First-principles data

crystal, symmetry, case, method, result
(1 0 0) CoSc₂Si₂ surface, No. 127, 15.2 Å film, HSE06, average DOS within approximately ±0.2 eV of the Fermi level 0.498 states/eV per atom
LiLaS2, P21/c, -, r2SCAN, hole mass 2° off [101] 0.42 m₀; hole mass 2° off [101̄] 0.95 m₀; hole effective mass along b 3.1 m₀
BeLiAs, No. 186, -, RPA@r2SCAN, heat of formation -0.6 eV per atom
TaN(100) (Fm3̄m)/W(100) (Pm3̄n) interface, -, -, r2SCAN+rVV10, ideal work of separation (W_sep) 4.09 J m⁻²; shortest interatomic distance across the interface 2.14 Å; contact potential difference -2.29 eV